First-principles data

* Ba1 Nb2 O6 (space group Pbam): derived from the study of a defect (r2SCAN, against HSE06's band edges), and from the study of self-trapping (r2SCAN, with the carrier's self-interaction removed) energy cost of replacing a hole with a proton -1.65 eV